BLYP run on Sc3Au2Al3Zn (space group Cm) (remark: doubtful: it includes the strain energy of another functional's geometry) finished: ΔE_mix vs. C2/m Sc3Au2Zn4 and C2/m Sc3Au2Al4 = -14.56 meV per atom
r²SCAN run on CoV3N (space group Cmcm) finished: elastic tensor component C44 = 99.5 GPa, elastic tensor component C55 = 119 GPa, elastic tensor component C66 = 136 GPa
r²SCAN run on Pt2MgSi2 (space group C2/m), (11-1) surface plane finished: work function φ = 4.21 eV
r²SCAN run on ZrSb4O12 (space group I4/mmm) finished: K/G = 1.53, longitudinal sound velocity = 7.22 km s⁻¹, transverse acoustic velocity = 4.27 km s⁻¹, mean acoustic wave velocity = 4.73 km s⁻¹, Debye temp. = 601 K, amorphous limit of the lattice thermal conductivity = 1.6 W/m-K
r2SCAN+U run on PuLiNaBr6 (space group P-31c) finished: ΔEf = -1.68 eV per atom
r2SCAN+rVV10 run on C4H6O7Sr (space group P2_1) finished: energy above the convex hull = 120 meV per atom, cohesive energy (E_coh) = 4.93 eV per atom, volumetric mass density = 2.39 g/cm³
r2SCAN+rVV10 run on tetragonal rubidium hexabromotellurate finished: energy above the convex hull = 0.0 meV per atom, cohesive energy (E_coh) = 2.64 eV per atom, volumetric mass density = 4.21 g/cm³, DFT+SOC formation energy = -1.180 eV per atom
r2SCAN+U run on LaCr3(BO3)4 (lanthanum chromium borate) (space group R32) finished: effective density of states at the valence band edge at 300 K = 1.9e+20 per cm³, energy separation to the next valence band of the same spin = 0.09 eV, ΔE to VB top of opposite spin = 0.73 eV
r²SCAN run on beta-lithium sulfate (space group P2_1/c) finished: minimum S–O interatomic distance = 1.48 Å, minimum Li–O interatomic distance = 1.91 Å
PBEsol run on NiAs-type scandium monotelluride (space group P6_3/mmc) finished: DOS near EF (about ±0.4 eV) = 0.787 states/eV per atom
r2SCAN+rVV10 run on GaBa3S4Cl (space group Pnma) finished: RMS atomic displacement (S, a axis, 298 K) = 0.120 Å, square root of the b-axis mean-square displacement of S at 298 K = 0.113 Å, rms displacement of S along c at 298 K = 0.119 Å, RMS atomic displacement (Cl, a axis, 298 K) = 0.116 Å, square root of the b-axis mean-square displacement of Cl at 298 K = 0.149 Å, rms displacement of Cl along c at 298 K = 0.138 Å
SevenNet-0 (machine-learned potential) run on Ca2SiO4 (dicalcium silicate) (space group Pbam) finished: isotropic shear modulus μ (Hill approximation) = 72.45 GPa, Young's modulus (Voigt–Reuss–Hill average) = 182.6 GPa, Poisson's ratio (Hill) = 0.260, polycrystalline longitudinal sound velocity = 7.850 km s⁻¹, S-wave velocity of the polycrystalline material = 4.469 km s⁻¹, Debye temperature from elastic constants = 659.8 K [measured: Ca2SiO4 (phase not stated): Young's modulus 140 GPa]